Calculated properties

Formula; Space group; Functional; Result
Y8SiAs3Te4; R-3m, No. 166; r2SCAN+rVV10; "energy above hull (E_hull) 0.0 meV per atom; E_coh 5.35 eV/atom; density of states at the Fermi energy 0.34 per eV per atom; bare Sommerfeld coefficient 13.0 mJ/(mol K²); density 5.72 g/cm^3; E_form (SOC) -1.671 eV/atom"
Sc4Au5In; P4/mmm, No. 123; r2SCAN; "energy above hull (E_hull) 81 meV per atom; E_coh 4.33 eV/atom; density of states at the Fermi energy 0.54 per eV per atom; bare Sommerfeld coefficient 12.8 mJ/(mol K²); density 10.88 g/cm^3; E_form (SOC) -0.789 eV/atom"
BaAg2Si2; I4/mmm; r2SCAN; "energy above hull (E_hull) 42 meV per atom; E_coh 3.69 eV/atom; density of states at the Fermi energy 0.35 per eV per atom; bare Sommerfeld coefficient 4.15 mJ/(mol K²); density 6.24 g/cm^3"
CuZnCr4Te8; F-43m; r2SCAN+rVV10; "energy above hull (E_hull) 1 meV per atom; E_coh 3.35 eV/atom; density of states at the Fermi energy 0.24 per eV per atom; bare Sommerfeld coefficient 8.0 mJ/(mol K²); density 6.35 g/cm^3; E_form (SOC) -0.431 eV/atom"
YFe5; F-43m, No. 216; r2SCAN; "energy above hull (E_hull) 107 meV per atom; E_coh 4.48 eV/atom; density of states at the Fermi energy 1.13 per eV per atom; bare Sommerfeld coefficient 16.02 mJ/(mol K²); density 7.06 g/cm^3"
Cu3Ti4O12; Im-3, No. 204; r2SCAN; "energy above hull (E_hull) 62 meV per atom; E_coh 5.68 eV/atom; density of states at the Fermi energy 0.24 per eV per atom; bare Sommerfeld coefficient 11.0 mJ/(mol K²); density 4.88 g/cm^3"
IrPtB; Fdd2, No. 43; r2SCAN; "energy above hull (E_hull) 40 meV per atom; E_coh 6.58 eV/atom; density of states at the Fermi energy 0.41 per eV per atom; bare Sommerfeld coefficient 2.94 mJ/(mol K²); density 17.63 g/cm^3; E_form (SOC) -0.217 eV/atom"
TaCoRhPd; Pmmm, No. 47; r2SCAN; "energy above hull (E_hull) 50 meV per atom; E_coh 5.92 eV/atom; density of states at the Fermi energy 0.36 per eV per atom; bare Sommerfeld coefficient 3.36 mJ/(mol K²); density 13.31 g/cm^3; E_form (SOC) -0.367 eV/atom"
HfPdAu; P4/nmm, No. 129; r2SCAN; "energy above hull (E_hull) 19 meV per atom; E_coh 5.42 eV/atom; density of states at the Fermi energy 0.31 per eV per atom; bare Sommerfeld coefficient 2.22 mJ/(mol K²); density 15.18 g/cm^3; E_form (SOC) -0.806 eV/atom"
YPd2CuAl4; R-3m, No. 166; r2SCAN; "energy above hull (E_hull) 115 meV per atom; E_coh 4.47 eV/atom; density of states at the Fermi energy 0.33 per eV per atom; bare Sommerfeld coefficient 6.24 mJ/(mol K²); density 5.87 g/cm^3"
Pd8SnBi2; Immm, No. 71; r2SCAN; "energy above hull (E_hull) 28 meV per atom; E_coh 4.01 eV/atom; density of states at the Fermi energy 0.40 per eV per atom; bare Sommerfeld coefficient 10.3 mJ/(mol K²); density 11.81 g/cm^3; E_form (SOC) -0.281 eV/atom"
Ti5P3O; P6_3/mcm, No. 193; r2SCAN; "energy above hull (E_hull) 6 meV per atom; E_coh 5.67 eV/atom; density of states at the Fermi energy 0.41 per eV per atom; bare Sommerfeld coefficient 8.73 mJ/(mol K²); density 5.00 g/cm^3"
KLuCu2Sb2; P-3m1, No. 164; r2SCAN+rVV10; "energy above hull (E_hull) 0.0 meV per atom; E_coh 3.83 eV/atom; density of states at the Fermi energy 0.18 per eV per atom; bare Sommerfeld coefficient 2.58 mJ/(mol K²); density 6.60 g/cm^3; E_form (SOC) -0.599 eV/atom"
LaZr2Ga2; I4/mmm; r2SCAN; "energy above hull (E_hull) 114 meV per atom; E_coh 4.69 eV/atom; density of states at the Fermi energy 0.74 per eV per atom; bare Sommerfeld coefficient 8.80 mJ/(mol K²); density 6.38 g/cm^3"
HoNiGe2; Cmcm, No. 63; r2SCAN; "energy above hull (E_hull) 0.0 meV per atom; density of states at the Fermi energy 0.37 per eV per atom; bare Sommerfeld coefficient 3.52 mJ/(mol K²); density 8.84 g/cm^3"
Ti2Fe3Si; P63/mmc; r2SCAN; "energy above hull (E_hull) 0.0 meV per atom; E_coh 5.16 eV/atom; density of states at the Fermi energy 0.36 per eV per atom; bare Sommerfeld coefficient 5.16 mJ/(mol K²); density 6.25 g/cm^3"
Yb2Pd2In; P4/mbm, No. 127; r2SCAN; "energy above hull (E_hull) 3 meV per atom; E_coh 3.76 eV/atom; density of states at the Fermi energy 0.82 per eV per atom; bare Sommerfeld coefficient 9.65 mJ/(mol K²); density 10.27 g/cm^3; E_form (SOC) -0.851 eV/atom"
Y3RhPt2ZnIn2; Amm2, No. 38; r2SCAN; "energy above hull (E_hull) 12 meV per atom; E_coh 4.93 eV/atom; density of states at the Fermi energy 0.68 per eV per atom; bare Sommerfeld coefficient 14.40 mJ/(mol K²); density 9.36 g/cm^3; E_form (SOC) -0.987 eV/atom"
LaScS2; R-3m, No. 166; r2SCAN; "energy above hull (E_hull) 43 meV per atom; E_coh 5.70 eV/atom; density of states at the Fermi energy 0.46 per eV per atom; bare Sommerfeld coefficient 4.36 mJ/(mol K²); density 4.83 g/cm^3"
YIrGaAl4; P4/mmm, No. 123; r2SCAN; "energy above hull (E_hull) 35 meV per atom; E_coh 4.77 eV/atom; density of states at the Fermi energy 0.22 per eV per atom; bare Sommerfeld coefficient 3.57 mJ/(mol K²); density 6.05 g/cm^3; E_form (SOC) -0.705 eV/atom"
Ca3Cu2Ga2; Pbcm; r2SCAN; "energy above hull (E_hull) 1 meV per atom; E_coh 3.18 eV/atom; density of states at the Fermi energy 0.47 per eV per atom; bare Sommerfeld coefficient 7.77 mJ/(mol K²); density 4.18 g/cm^3"
Pd8AuSi2; Immm, No. 71; r2SCAN; "energy above hull (E_hull) 70 meV per atom; E_coh 4.54 eV/atom; density of states at the Fermi energy 0.37 per eV per atom; bare Sommerfeld coefficient 9.5 mJ/(mol K²); density 11.2 g/cm^3; E_form (SOC) -0.396 eV/atom"
Sc2NiAl; P4/mmm; r2SCAN; "energy above hull (E_hull) 44 meV per atom; E_coh 4.55 eV/atom; density of states at the Fermi energy 0.55 per eV per atom; bare Sommerfeld coefficient 5.20 mJ/(mol K²); density 4.16 g/cm^3"
Ca3Zn2Sn; Cmmm, No. 65; r2SCAN; "energy above hull (E_hull) 138 meV per atom; E_coh 2.48 eV/atom; density of states at the Fermi energy 0.54 per eV per atom; bare Sommerfeld coefficient 7.68 mJ/(mol K²); density 3.97 g/cm^3; E_form (SOC) -0.404 eV/atom"